We ran DFT-r2SCAN on Re in Cu at 550 K and found that its free energy change per solute atom on segregation from the bulk to grain boundaries is -0.269 eV, its segregation energy at the most favourable site is -0.362 eV and its excess volume per solute atom is 4.50 Å³.

We ran DFT-r2SCAN on tau-MnAl (at 600 K) and found that its wavenumber below which modes carry 50% of the heat in a polycrystal with 100 nm grains is 159 cm-1 and its wavenumber below which modes carry 90% of the heat in a polycrystal with 100 nm grains is 275 cm-1.

We ran r2SCAN+rVV10, quasi-harmonic to first order on MgTe (F-43m) and found that its mean linear thermal expansion coefficient at 300 K from r2SCAN is 5.2 ppm/°C, its average linear thermal expansion coefficient from 300 to 1000 K calculated with r2SCAN is 5.9 ppm/°C, its Grüneisen γ (300 K, r²SCAN + dispersion correction) is 0.515 and its thermal pressure coefficient αK_T at 300 K calculated with r²SCAN is 0.60 MPa/K.

When Y$_2$CoSe$_2$F$_4$ (P$\bar{3}$m1) is calculated with r2SCAN+rVV10, the highest magnetic moment on any atom is 2.50 μB, the net magnetization is 0.00 T and the E(lowest non-FM order) − E(FM) is -5 meV per magnetic atom.

We ran r2SCAN+SOC on electron carriers in CdInPS (R3m) and found that its thermopower at 300 K for a doping level of 1e+18 cm⁻³ is -221 μV/K, its thermopower at 300 K for a doping level of 1e+19 cm⁻³ is -76 μV/K and its thermopower at 300 K for a doping level of 1e+20 cm⁻³ is -22 μV/K.

When BaLa2SnO6 (R3) (-1.5% uniaxial strain along [0001]) is calculated with DFT-PBEsol (remark: without LO-TO splitting), the maximum zone-center phonon frequency (no LO-TO splitting) is 557 cm-1.

When a single indium impurity atom in H-phase Ti$_2$AlC is calculated with DFT-r2SCAN (remark: it replaces Al), the solution energy at the solubility limit is 0.07 eV and the ΔV on adding the solute is 2.7 Å³ per solute atom.

When ErTmH$_2$I$_4$ (P$\bar{6}$m2) is calculated with r2SCAN+rVV10, the nearest-neighbour Er–H distance is 2.27 Å, the nearest-neighbour Tm–H distance is 2.27 Å, the nearest-neighbour Tm–I distance is 3.08 Å and the nearest-neighbour Er–I distance is 3.09 Å.